DFT results

crystal	space group	system	theory	remark	result
Co3InSnS2	R-3m	tin vacancy	r2SCAN with HSE06 band edges	-	ZPL energy for electron capture by the +1 charge state 0.37 eV; dFC (electron capture, initial charge state +1) 0.06 eV; peak emission energy Eem for electron capture at charge +1 (if radiative) 0.30 eV; FWHM at 300 K of the luminescence from electron capture by a centre of charge +1 0.14 eV
ScAlO3 perovskite	Pnma	Sc on Al's site	r2SCAN with HSE06 band edges	-	zero-phonon line energy E_ZPL for capture of a hole by the defect with charge -1 5.90 eV; lattice reorganization energy λ (h⁺ capture, initial q = -1) 0.54 eV; average phonon energy for hole capture in charge state -1 79 meV; lower-bound Huang-Rhys factor for capture of a hole by the defect with charge -1 6.9; classical nonradiative hole-trapping barrier (defect charge -1 before capture) 13.18 eV; photoluminescence peak energy for radiative recombination of a valence-band hole with the defect in charge state -1 5.36 eV
SrMg2S3	P-3m1	substitutional nitrogen impurity at the sulfur site, 2d (1/3, 2/3, z) with z = 0.8	r2SCAN with HSE06 band edges	-	ZPL energy for electron capture by the 0 charge state 2.50 eV; dFC (electron capture, initial charge state 0) 1.19 eV; average phonon energy for electron capture in charge state 0 27 meV; lower bound to the Huang-Rhys S factor for electron capture at a centre in charge state 0 44.7; classical electron capture barrier for charge state 0 0.36 eV; peak emission energy Eem for electron capture at charge 0 (if radiative) 1.31 eV
SrZn2O3	Immm	substitutional cobalt impurity at the zinc site	r2SCAN with HSE06 band edges	further charges may be stable	zero-phonon line energy E_ZPL for capture of a hole by the defect with charge 0 1.57 eV; lattice reorganization energy λ (h⁺ capture, initial q = 0) 0.94 eV; average phonon energy for hole capture in charge state 0 57 meV; lower-bound Huang-Rhys factor for capture of a hole by the defect with charge 0 16.6; photoluminescence peak energy for radiative recombination of a valence-band hole with the defect in charge state 0 0.63 eV
SrGa2Si2O8 feldspar	-	substitutional chromium impurity at the gallium site, site (0.13, 0.07, 0.88), multiplicity 8, Wyckoff letter f	r2SCAN with HSE06 band edges	-	zero-phonon line energy E_ZPL for capture of a hole by the defect with charge 0 3.26 eV; lattice reorganization energy λ (h⁺ capture, initial q = 0) 1.55 eV; average phonon energy for hole capture in charge state 0 80 meV; classical nonradiative hole-trapping barrier (defect charge 0 before capture) 0.47 eV; photoluminescence peak energy for radiative recombination of a valence-band hole with the defect in charge state 0 1.71 eV; FWHM at 300 K of the luminescence from hole capture by a centre of charge 0 0.87 eV
Be2PN3	Cmc2_1	substitutional lithium impurity at the beryllium site	r2SCAN with HSE06 band edges	further charges may be stable	ZPL energy for electron capture by the 0 charge state 4.96 eV; dFC (electron capture, initial charge state 0) 0.84 eV; average phonon energy for electron capture in charge state 0 104 meV; lower bound to the Huang-Rhys S factor for electron capture at a centre in charge state 0 8.1; classical electron capture barrier for charge state 0 5.05 eV; peak emission energy Eem for electron capture at charge 0 (if radiative) 4.12 eV
BiCuW2O8	P-1	bismuth-on-copper antisite defect	r2SCAN with HSE06 band edges	further charges may be stable	zero-phonon line energy E_ZPL for capture of a hole by the defect with charge +1 1.65 eV; lattice reorganization energy λ (h⁺ capture, initial q = +1) 0.63 eV; average phonon energy for hole capture in charge state +1 68 meV; classical nonradiative hole-trapping barrier (defect charge +1 before capture) 0.42 eV; photoluminescence peak energy for radiative recombination of a valence-band hole with the defect in charge state +1 1.02 eV; FWHM at 300 K of the luminescence from hole capture by a centre of charge +1 0.52 eV
tetrabasic lead sulfate (Pb5O4(SO4))	-	substitutional thallium impurity at the lead site, on the 4e position, fractional coordinates 0.38, 0.06, 0.62	r2SCAN with HSE06 band edges	-	ZPL energy for electron capture by the 0 charge state 2.40 eV; dFC (electron capture, initial charge state 0) 0.97 eV; average phonon energy for electron capture in charge state 0 42 meV; lower bound to the Huang-Rhys S factor for electron capture at a centre in charge state 0 22.8; classical electron capture barrier for charge state 0 0.53 eV; peak emission energy Eem for electron capture at charge 0 (if radiative) 1.43 eV
Ca3Ga2N4	C2/c	gallium-on-nitrogen antisite defect, site (0.12, 0.33, 0.02), multiplicity 8, Wyckoff letter f	r2SCAN with HSE06 band edges	further charges may be stable	zero-phonon line energy E_ZPL for capture of a hole by the defect with charge -1 1.77 eV; lattice reorganization energy λ (h⁺ capture, initial q = -1) 0.60 eV; average phonon energy for hole capture in charge state -1 47 meV; lower-bound Huang-Rhys factor for capture of a hole by the defect with charge -1 12.7; classical nonradiative hole-trapping barrier (defect charge -1 before capture) 0.58 eV; photoluminescence peak energy for radiative recombination of a valence-band hole with the defect in charge state -1 1.17 eV
BiTeO4	C2	tellurium vacancy, 4c site (0.23, 0.63, 0.64)	r2SCAN with HSE06 band edges	further charges may be stable	zero-phonon line energy E_ZPL for capture of a hole by the defect with charge -2 1.98 eV; lattice reorganization energy λ (h⁺ capture, initial q = -2) 1.03 eV; average phonon energy for hole capture in charge state -2 49 meV; lower-bound Huang-Rhys factor for capture of a hole by the defect with charge -2 21.1; classical nonradiative hole-trapping barrier (defect charge -2 before capture) 0.22 eV; photoluminescence peak energy for radiative recombination of a valence-band hole with the defect in charge state -2 0.95 eV
ordered LiTa0.125Nb0.875O3	R3	substitutional tungsten impurity at the tantalum site	r2SCAN with HSE06 band edges	further charges may be stable	zero-phonon line energy E_ZPL for capture of a hole by the defect with charge 0 4.21 eV; lattice reorganization energy λ (h⁺ capture, initial q = 0) 0.65 eV; average phonon energy for hole capture in charge state 0 65 meV; lower-bound Huang-Rhys factor for capture of a hole by the defect with charge 0 10.0; classical nonradiative hole-trapping barrier (defect charge 0 before capture) 4.86 eV; photoluminescence peak energy for radiative recombination of a valence-band hole with the defect in charge state 0 3.56 eV
barium tetrafluoroborate	C2/m	substitutional potassium impurity at the barium site	r2SCAN with HSE06 band edges	further charges may be stable	ZPL energy for electron capture by the 0 charge state 7.78 eV; dFC (electron capture, initial charge state 0) 4.65 eV; average phonon energy for electron capture in charge state 0 28 meV; lower bound to the Huang-Rhys S factor for electron capture at a centre in charge state 0 164.0; classical electron capture barrier for charge state 0 0.53 eV; peak emission energy Eem for electron capture at charge 0 (if radiative) 3.13 eV
Sr3W2O9	C2/c	substitutional niobium impurity at the tungsten site	r2SCAN with HSE06 band edges	further charges may be stable	ZPL energy for electron capture by the 0 charge state 3.32 eV; dFC (electron capture, initial charge state 0) 1.43 eV; average phonon energy for electron capture in charge state 0 55 meV; lower bound to the Huang-Rhys S factor for electron capture at a centre in charge state 0 26.1; classical electron capture barrier for charge state 0 0.63 eV; peak emission energy Eem for electron capture at charge 0 (if radiative) 1.89 eV
Ba4AgAuO6	Cmcm	substitutional nitrogen impurity at the oxygen site, on the 8e position, fractional coordinates 0.15, 0, 0	r2SCAN with HSE06 band edges	-	ZPL energy for electron capture by the 0 charge state 1.59 eV; dFC (electron capture, initial charge state 0) 0.64 eV; average phonon energy for electron capture in charge state 0 44 meV; peak emission energy Eem for electron capture at charge 0 (if radiative) 0.96 eV
Sr5SeS4	C2/m	Cr on Sr's site, site 4i at 0.2 0 0.8	r2SCAN+rVV10 with HSE06 band edges	-	ZPL energy for electron capture by the +1 charge state 1.72 eV; average phonon energy for electron capture in charge state +1 23 meV
Cu2AlBSe4	I-4	Si on B's site	r2SCAN with HSE06 band edges	-	zero-phonon line energy E_ZPL for capture of a hole by the defect with charge -1 1.41 eV; lattice reorganization energy λ (h⁺ capture, initial q = -1) 0.39 eV; photoluminescence peak energy for radiative recombination of a valence-band hole with the defect in charge state -1 1.02 eV; FWHM at 300 K of the luminescence from hole capture by a centre of charge -1 0.34 eV
MgSO4·H2O	C2/c	Li on Mg's site	r2SCAN with HSE06 band edges	further charges may be stable	ZPL energy for electron capture by the 0 charge state 5.65 eV; dFC (electron capture, initial charge state 0) 1.42 eV; average phonon energy for electron capture in charge state 0 102 meV; lower bound to the Huang-Rhys S factor for electron capture at a centre in charge state 0 14.0; classical electron capture barrier for charge state 0 3.15 eV; peak emission energy Eem for electron capture at charge 0 (if radiative) 4.23 eV
CuAu-I Ga0.5Al0.5As	-	arsenic vacancy	HSE06 hybrid DFT	-	zero-phonon line energy E_ZPL for capture of a hole by the defect with charge 0 1.12 eV; lattice reorganization energy λ (h⁺ capture, initial q = 0) 0.42 eV; average phonon energy for hole capture in charge state 0 21 meV; lower-bound Huang-Rhys factor for capture of a hole by the defect with charge 0 20.1; classical nonradiative hole-trapping barrier (defect charge 0 before capture) 0.29 eV; photoluminescence peak energy for radiative recombination of a valence-band hole with the defect in charge state 0 0.70 eV
ordered Hf0.5Zr0.5O2	P2_1	substitutional arsenic impurity at the oxygen site, crystallographic site 2a located at 0.43, 0.14, 0.37	r2SCAN with HSE06 band edges	further charges may be stable	zero-phonon line energy E_ZPL for capture of a hole by the defect with charge -1 3.28 eV; average phonon energy for hole capture in charge state -1 58 meV; photoluminescence peak energy for radiative recombination of a valence-band hole with the defect in charge state -1 2.39 eV
brannerite-type ZnV2O6	C2/m	Ni on Zn's site	HSE06 hybrid DFT	-	zero-phonon line energy E_ZPL for capture of a hole by the defect with charge -1 3.07 eV; lattice reorganization energy λ (h⁺ capture, initial q = -1) 0.89 eV; average phonon energy for hole capture in charge state -1 84 meV; lower-bound Huang-Rhys factor for capture of a hole by the defect with charge -1 10.6; classical nonradiative hole-trapping barrier (defect charge -1 before capture) 1.34 eV; photoluminescence peak energy for radiative recombination of a valence-band hole with the defect in charge state -1 2.18 eV
AgMg2InTe4	I-42m	indium vacancy	r2SCAN+rVV10 with HSE06 band edges	-	ZPL energy for electron capture by the 0 charge state 1.13 eV; dFC (electron capture, initial charge state 0) 1.18 eV; average phonon energy for electron capture in charge state 0 14 meV; lower bound to the Huang-Rhys S factor for electron capture at a centre in charge state 0 84.5; classical electron capture barrier for charge state 0 0.00 eV
K2ThSeS2	C2/m	thorium vacancy	r2SCAN+rVV10 with HSE06 band edges	further charges may be stable	ZPL energy for electron capture by the -3 charge state 1.38 eV; dFC (electron capture, initial charge state -3) 0.71 eV; average phonon energy for electron capture in charge state -3 18 meV; lower bound to the Huang-Rhys S factor for electron capture at a centre in charge state -3 40.6; classical electron capture barrier for charge state -3 0.16 eV; peak emission energy Eem for electron capture at charge -3 (if radiative) 0.67 eV
scheelite-type calcium selenate	-	substitutional lithium impurity at the calcium site	r2SCAN with HSE06 band edges	-	ZPL energy for electron capture by the 0 charge state 4.28 eV; dFC (electron capture, initial charge state 0) 1.38 eV; average phonon energy for electron capture in charge state 0 63 meV; lower bound to the Huang-Rhys S factor for electron capture at a centre in charge state 0 21.9; classical electron capture barrier for charge state 0 1.53 eV; peak emission energy Eem for electron capture at charge 0 (if radiative) 2.90 eV
K2SrP4O12	I-4	substitutional fluorine impurity at the oxygen site, 8g site at (0.11, 0.69, 0.04)	r2SCAN with HSE06 band edges	-	zero-phonon line energy E_ZPL for capture of a hole by the defect with charge -1 4.47 eV; lattice reorganization energy λ (h⁺ capture, initial q = -1) 2.67 eV; average phonon energy for hole capture in charge state -1 45 meV; lower-bound Huang-Rhys factor for capture of a hole by the defect with charge -1 59.9; classical nonradiative hole-trapping barrier (defect charge -1 before capture) 0.30 eV; photoluminescence peak energy for radiative recombination of a valence-band hole with the defect in charge state -1 1.80 eV
3R-molybdenum disulfide	-	hydrogen interstitial	r2SCAN+rVV10 with HSE06 band edges	-	zero-phonon line energy E_ZPL for capture of a hole by the defect with charge 0 0.94 eV; lattice reorganization energy λ (h⁺ capture, initial q = 0) 0.55 eV
cinnabar mercury telluride	-	mercury-on-tellurium antisite defect	r2SCAN+rVV10 with HSE06 band edges	-	zero-phonon line energy E_ZPL for capture of a hole by the defect with charge -2 0.64 eV; lattice reorganization energy λ (h⁺ capture, initial q = -2) 0.18 eV; average phonon energy for hole capture in charge state -2 8 meV; lower-bound Huang-Rhys factor for capture of a hole by the defect with charge -2 22.6; classical nonradiative hole-trapping barrier (defect charge -2 before capture) 0.30 eV; photoluminescence peak energy for radiative recombination of a valence-band hole with the defect in charge state -2 0.46 eV
double perovskite Sr2InNbO6	P2_1/c	niobium vacancy	r2SCAN with HSE06 band edges	-	ZPL energy for electron capture by the -1 charge state 2.84 eV; dFC (electron capture, initial charge state -1) 2.53 eV
trigonal lithium niobate	-	titanium interstitial	HSE06 hybrid DFT	-	zero-phonon line energy E_ZPL for capture of a hole by the defect with charge +3 3.73 eV; lattice reorganization energy λ (h⁺ capture, initial q = +3) 1.22 eV; average phonon energy for hole capture in charge state +3 76 meV; lower-bound Huang-Rhys factor for capture of a hole by the defect with charge +3 16.0; classical nonradiative hole-trapping barrier (defect charge +3 before capture) 1.28 eV; photoluminescence peak energy for radiative recombination of a valence-band hole with the defect in charge state +3 2.51 eV
ScAlTeO6	P-31c	aluminum-on-tellurium antisite defect	r2SCAN with HSE06 band edges	further charges may be stable	ZPL energy for electron capture by the -2 charge state 2.84 eV; dFC (electron capture, initial charge state -2) 1.39 eV; average phonon energy for electron capture in charge state -2 61 meV; lower bound to the Huang-Rhys S factor for electron capture at a centre in charge state -2 22.7; classical electron capture barrier for charge state -2 0.38 eV; peak emission energy Eem for electron capture at charge -2 (if radiative) 1.45 eV
cristobalite-type boron arsenate	-	substitutional molybdenum impurity at the arsenic site	r2SCAN with HSE06 band edges	-	zero-phonon line energy E_ZPL for capture of a hole by the defect with charge 0 3.90 eV; lattice reorganization energy λ (h⁺ capture, initial q = 0) 1.11 eV; average phonon energy for hole capture in charge state 0 113 meV; lower-bound Huang-Rhys factor for capture of a hole by the defect with charge 0 9.8; classical nonradiative hole-trapping barrier (defect charge 0 before capture) 1.75 eV; photoluminescence peak energy for radiative recombination of a valence-band hole with the defect in charge state 0 2.79 eV
Bi3SbO7	P-1	Sn on Bi's site, site 2i at 0.26 0.54 0.37	r2SCAN with HSE06 band edges	-	ZPL energy for electron capture by the 0 charge state 2.06 eV; dFC (electron capture, initial charge state 0) 1.12 eV; average phonon energy for electron capture in charge state 0 46 meV; lower bound to the Huang-Rhys S factor for electron capture at a centre in charge state 0 24.5; classical electron capture barrier for charge state 0 0.20 eV; peak emission energy Eem for electron capture at charge 0 (if radiative) 0.94 eV
CaAl2SiO6	Cc	substitutional nitrogen impurity at the oxygen site, crystallographic site 4a located at 0.4, 0.09, 0.63	r2SCAN with HSE06 band edges	further charges may be stable	ZPL energy for electron capture by the 0 charge state 4.44 eV; dFC (electron capture, initial charge state 0) 1.41 eV; average phonon energy for electron capture in charge state 0 82 meV; lower bound to the Huang-Rhys S factor for electron capture at a centre in charge state 0 17.1; peak emission energy Eem for electron capture at charge 0 (if radiative) 3.03 eV